Calculated properties

a (100)-oriented orthorhombic ErPS surface (No. 62) (P termination above ErS, from the bulk band edges) was studied in HSE (remark: 4f levels left out), where its surface electron affinity equals 3.96 eV.
The (11-20) surface of AlNbCN (P3m1) (6.4 Å film) was studied in r²SCAN, where its surface electron affinity equals 3.54 eV.
a (210)-oriented rutile germania surface (O termination above Ge, from the bulk band edges) was studied in r²SCAN, where its surface electron affinity equals 5.68 eV.
Within HSE, a (010)-oriented orthorhombic barium lanthanum indium telluride Ba2LaInTe5 surface (No. 36) (Te termination above Te, from the bulk band edges) is found to have a surface electron affinity of 4.64 eV.
a (11-20)-oriented rhombohedral Ba7Zr(BO3)6 surface (No. 148) (a half layer of Ba2O2 termination above Ba, from the bulk band edges) was studied in HSE, where its surface electron affinity equals -1.15 eV.
Within HSE, the (011) facet of orthorhombic yttrium scandate (YScO3) (No. 73) (O termination above YO, from the bulk band edges) is found to have a surface electron affinity of 0.57 eV.
Within r2SCAN+rVV10, a (10-11)-oriented rhombohedral potassium mercury arsenide K4HgAs2 surface (No. 166) (K termination above K and As, from the bulk band edges) is found to have a surface electron affinity of 1.33 eV.
The (010) surface of Ga2AlPAs2 (Imm2) (11.9 Å film) was studied in HSE, where its surface electron affinity equals 4.01 eV.
a (103)-oriented tetragonal barium lutetium oxide Ba3Lu2O6 surface (No. 139) (Ba termination above 2 O, from the bulk band edges) was studied in HSE, where its surface electron affinity equals 0.04 eV.
a (100)-oriented tetragonal cesium titanium fluoride CsTiF4 surface (No. 129) (F termination above TiF, from the bulk band edges) was studied in r2SCAN+U, where its surface electron affinity equals 2.91 eV.
The (100) surface of vysotskite (PdS) (P42/m) (ending in 2 S over 3 Pd, from the bulk band edges) was studied in HSE, where its surface electron affinity equals 4.77 eV.
Within HSE, the (10-11) facet of corundum (aluminum oxide) (O termination above Al, O and Al, from the bulk band edges) is found to have a surface electron affinity of 1.27 eV. When Al2O3 (amorphous) is measured, the surface electron affinity is 3 eV.